First-principles data

Formula & Space group & Case & Method & Remark & Result \\
\hline
VP2Se6 & R3 & - & r²SCAN+rVV10 & has imaginary modes & most negative vibrational frequency of the lattice -212 cm^-1 \\
A15 Mo$_{3}$Ir & - & (111)-oriented surface & LDA & - & work function φ 4.59 eV \\
chalcopyrite BeSiAs$_{2}$ & - & (110)-oriented surface, terminated by BeSiAs$_{2}$ over BeSiAs$_{2}$, from the bulk band edges & r2SCAN & - & E$_{vac}$ − E$_{CBM}$ 4.03 eV \\
rhombohedral Rb$_{2}$HgZr$_{3}$O$_{8}$ & #160 & - & r2SCAN & - & formation energy relative to the convex hull 83 meV atom⁻¹; E$_{coh}$ per atom 5.72 eV atom⁻¹; density ρ 5.05 g/cm3; heat of formation with spin-orbit effects included -2.740 eV atom⁻¹ \\
orthorhombic PtAu$_{4}$Ag & #36 & - & EAM (force field) & - & lowest q = 0 optical phonon frequency ν$_{opt}$ (minus sign if imaginary) 31.97 cm^-1 \\
SrCaAl2Si2N6 & P1 & - & r2SCAN & - & bulk modulus B$_{0}$ 175 GPa \\
tetragonal Zr$_{4}$NiGa & #97 & - & r2SCAN & - & Ga 4p orbital occupancy per atom 2.6; centre of gravity of the occupied Ga 4p states with respect to the Fermi energy -2.33 eV \\
GeSb2S4 & I-4m2 & - & PET-OMat-S (machine-learned potential) & - & lowest q = 0 optical phonon frequency ν$_{opt}$ (minus sign if imaginary) -168.7 cm^-1 \\
cubic NiMnTe & #216 & - & r2SCAN & - & Ni local moment 0.53 Bohr magnetons; Mn local moment 4.12 Bohr magnetons; Te local moment 0.11 Bohr magnetons \\
rutile SnO$_{2}$ & - & - & G0W0@r²SCAN & - & computed direct–fundamental quasiparticle gap difference (G₀W₀, electron–hole interaction neglected) 0.00 eV \\
hexagonal Mg$_{3}$Rh$_{2}$IrSn$_{3}$ & #189 & - & r2SCAN & - & Rh 4d orbital occupancy per atom 8.6; centre of gravity of the occupied Rh 4d states with respect to the Fermi energy -2.42 eV; Ir 5d orbital occupancy per atom 8.5; centre of gravity of the occupied Ir 5d states with respect to the Fermi energy -2.62 eV; Sn 5s orbital occupancy per atom 1.5; centre of gravity of the occupied Sn 5s states with respect to the Fermi energy -7.99 eV \\
monoclinic Hf$_{3}$O$_{3}$N$_{2}$ & #8 & - & r2SCAN & - & NLO coefficient d$_{powder}$ 4.00 pm/V; max. d$_{SHG}$ (all polarizations parallel) 6.10 pm/V; nonlinear optical Miller delta δ$_{M}$ 0.061 pm/V \\